Calculated properties

PBEsol gives antiperovskite Gd3AlC a cell volume V of 115.7 Å³, a number of formula units Z of 1 and a volume per atom of 23.14 Å³.